Computed values

[revTPSS] delafossite CuGaO2 in R-3m: unit-cell volume (hexagonal axes) = 132.6 Å³, number of atoms in the cell = 12
[r²SCAN+rVV10] LaAsSe in Pnma: unit-cell volume = 617.3 Å³, number of formula units Z = 8